r²SCAN gives YbFe4Ge2 (P42/mnm) a Fe-site Vzz of -0.52 ×10²¹ V/m², an EFG asymmetry parameter η at the Fe site of 0.84, a Ge-site Vzz of 3.90 ×10²¹ V/m², an EFG asymmetry parameter η at the Ge site of 0.82, a Ge quadrupolar coupling constant CQ (absolute value) of 18.5 MHz and a highest-frequency Ge NQR line of 2.90 MHz.
r²SCAN gives cubic YCo4Al (#216) an Y-site Vzz of 0.00 ×10²¹ V/m², a Co-site Vzz of -2.76 ×10²¹ V/m², an EFG asymmetry parameter η at the Co site of 0.00, a Co quadrupolar coupling constant CQ (absolute value) of 28.1 MHz, a highest-frequency Co NQR line of 6.02 MHz and an Al-site Vzz of 0.00 ×10²¹ V/m².
r²SCAN gives orthorhombic Hf3AuC (#63) a C-site Vzz of 0.28 ×10²¹ V/m².
r2SCAN+U predicts that ilmenite NiTiO3 (#148) has a Ni-site Vzz of 0.082 ×10²¹ V/m², an EFG asymmetry parameter η at the Ni site of 0.00, a Ni quadrupolar coupling constant CQ (absolute value) of 0.320 MHz, a highest-frequency Ni NQR line of 0.160 MHz, a Ti-site Vzz of 3.08 ×10²¹ V/m² and an EFG asymmetry parameter η at the Ti site of 0.00.
r²SCAN gives tetragonal Zn8Al (#139) an Al-site Vzz of -0.05 ×10²¹ V/m², an EFG asymmetry parameter η at the Al site of 0.00, an Al quadrupolar coupling constant CQ (absolute value) of 0.181 MHz and a highest-frequency Al NQR line of 0.054 MHz.
r2SCAN+rVV10 gives Sr5In2Bi6 (Pbam) an In-site Vzz of 7.47 ×10²¹ V/m², an EFG asymmetry parameter η at the In site of 0.13, an In quadrupolar coupling constant CQ (absolute value) of 140 MHz and a highest-frequency In NQR line of 23.2 MHz.
r²SCAN predicts that Rh2SnTe (P21/c) has a Sn-site Vzz of 13.0 ×10²¹ V/m², an EFG asymmetry parameter η at the Sn site of 0.63, a Te-site Vzz of -9.73 ×10²¹ V/m² and an EFG asymmetry parameter η at the Te site of 0.98.
r²SCAN gives WFe2Ir (I-4m2) a W-site Vzz of -4.71 ×10²¹ V/m² and an EFG asymmetry parameter η at the W site of 0.00.